Calculated properties

When Sr2Au3In6 (space group #189) is calculated with r²SCAN, the energy above the ground-state hull is 15 meV atom⁻¹, the cohesion energy is 3.12 eV atom⁻¹, the DOS(EF) is 0.33 per eV per atom, the bare linear specific-heat coefficient γb is 8.6 mJ/(mol K²), the calculated density is 8.46 g/cc and the E_form (SOC) is -0.563 eV atom⁻¹. We ran r²SCAN on Y5Ni (space group #12) and found that its energy above the ground-state hull is 90 meV atom⁻¹, its cohesion energy is 4.26 eV atom⁻¹, its DOS(EF) is 0.83 per eV per atom, its bare linear specific-heat coefficient γb is 11.64 mJ/(mol K²) and its calculated density is 4.83 g/cc. We ran r²SCAN on ordered ScMg0.5Zn1.5 (space group #123) and found that its energy above the ground-state hull is 50 meV atom⁻¹, its cohesion energy is 2.67 eV atom⁻¹, its DOS(EF) is 0.53 per eV per atom, its bare linear specific-heat coefficient γb is 3.72 mJ/(mol K²) and its calculated density is 4.75 g/cc. When NiSiAsP2 (space group #8) is calculated with r²SCAN, the energy above the ground-state hull is 80 meV atom⁻¹, the cohesion energy is 4.03 eV atom⁻¹, the DOS(EF) is 0.30 per eV per atom, the bare linear specific-heat coefficient γb is 3.60 mJ/(mol K²) and the calculated density is 4.56 g/cc. We ran r²SCAN on Sc4MgCu2Au (space group R-3m) and found that its energy above the ground-state hull is 74 meV atom⁻¹, its cohesion energy is 3.96 eV atom⁻¹, its DOS(EF) is 0.82 per eV per atom, its bare linear specific-heat coefficient γb is 15.36 mJ/(mol K²), its calculated density is 5.76 g/cc and its E_form (SOC) is -0.348 eV atom⁻¹. When InTiSe2 (space group #187) is calculated with r²SCAN, the energy above the ground-state hull is 88 meV atom⁻¹, the cohesion energy is 3.97 eV atom⁻¹, the DOS(EF) is 0.51 per eV per atom, the bare linear specific-heat coefficient γb is 4.84 mJ/(mol K²) and the calculated density is 5.55 g/cc. We ran r²SCAN on MgAgGa4 (space group P2/m) and found that its energy above the ground-state hull is 108 meV atom⁻¹, its cohesion energy is 2.63 eV atom⁻¹, its DOS(EF) is 0.31 per eV per atom, its bare linear specific-heat coefficient γb is 4.44 mJ/(mol K²) and its calculated density is 6.38 g/cc. We ran r²SCAN on Mg3Ag4 (space group #139) and found that its energy above the ground-state hull is 9 meV atom⁻¹, its cohesion energy is 2.55 eV atom⁻¹, its DOS(EF) is 0.27 per eV per atom, its bare linear specific-heat coefficient γb is 4.48 mJ/(mol K²) and its calculated density is 6.69 g/cc. When K3LiIr2O9 (space group #194) is calculated with r²SCAN, the energy above the ground-state hull is 0.0 meV atom⁻¹, the cohesion energy is 4.17 eV atom⁻¹, the DOS(EF) is 0.50 per eV per atom, the bare linear specific-heat coefficient γb is 17.8 mJ/(mol K²), the calculated density is 5.37 g/cc and the E_form (SOC) is -1.255 eV atom⁻¹. We ran r²SCAN on MgNiCuIn (space group #216) and found that its energy above the ground-state hull is 44 meV atom⁻¹, its cohesion energy is 3.30 eV atom⁻¹, its DOS(EF) is 0.36 per eV per atom, its bare linear specific-heat coefficient γb is 3.40 mJ/(mol K²) and its calculated density is 7.27 g/cc. When TaNb2B6 (space group P6/mmm) is calculated with r²SCAN, the energy above the ground-state hull is 24 meV atom⁻¹, the cohesion energy is 7.17 eV atom⁻¹, the DOS(EF) is 0.32 per eV per atom, the bare linear specific-heat coefficient γb is 6.75 mJ/(mol K²), the calculated density is 8.66 g/cc and the E_form (SOC) is -0.729 eV atom⁻¹. We ran r²SCAN on Nb14RuIr (space group Cmmm) and found that its energy above the ground-state hull is 22 meV atom⁻¹, its cohesion energy is 6.64 eV atom⁻¹, its DOS(EF) is 0.84 per eV per atom, its bare linear specific-heat coefficient γb is 31.8 mJ/(mol K²), its calculated density is 9.52 g/cc and its E_form (SOC) is -0.176 eV atom⁻¹.